First-principles data

With DFT-PBEsol, we obtain for CaMg2NAs [P4/mmm] (remark: without LO-TO splitting) a top optical phonon of 515 cm⁻¹.